[PBEsol] Hf2CuAl (Fm-3m): lowest optical-branch frequency at the BZ center (negative for an imaginary mode) = 90.52 cm^-1
[PBE+D3(BJ)] tetragonal SnCuO2 (P4mm), sheet, 2 monolayers (remark: doubtful): cleavage energy Ecl = 0.4 J/m²
[r²SCAN+rVV10] hexagonal NaSn2As2 (P63/mmc): magnetic moment per atom = 0.0 Bohr magnetons per atom
[PBE] Ni3C (P6322): DOS within ~0.2 eV of EF = 0.662 states/eV per atom
[r2SCAN] orthorhombic BaCaSi (Pnma), gap: own, wavelength: 589, thickness: 500: refractive-index anisotropy at 589 nm = 0.502
[r²SCAN+rVV10] K2CuBr2Cl2 (I4/mmm): formation enthalpy = -1.5 eV atom⁻¹
[HSE06] Mg2Cd2I5Cl3, sheet, +2% biaxial strain in its plane: conduction band minimum below the vacuum level = 3.6 eV
[r2SCAN] trigonal PdAuSn2 (P-3m1): volumetric mass density = 10.54 g/cm3, decomposition energy ΔEd (compound minus competing phases) = -11 meV/atom, cohesive energy per atom = 3.84 eV atom⁻¹, density of states at the Fermi level = 0.32 per eV per atom
[phonons alone in r²SCAN, at 300 K] hexagonal Ba2Au4H (P-6m2): electron mean free path at room temperature = 10.3 nm
[r2SCAN] tetragonal Y2MgGe2 (P4/mbm): hyperbolic bandwidth = 0.00 eV, CIELAB L* = 75, lowest plasma energy Ep over electric-field directions = 2.35 eV, −ε1/ε2 at 633 nm = 0.00
[r2SCAN] monoclinic Cu2Se3S (P21): volumetric mass density = 5.94 g/cm3, decomposition energy ΔEd (compound minus competing phases) = 34 meV/atom, cohesive energy per atom = 3.18 eV atom⁻¹, density of states at the Fermi level = 0.55 per eV per atom
[r²SCAN] ZnTe, doped with 10^19.1 cm⁻³ P, grown at 1000 °C with anion share 0.27: log₁₀ of the hole density in cm⁻³ = 19.10, acceptor ionization energy = 0.0447 eV, chemical potential excess over saturation = -0.703 eV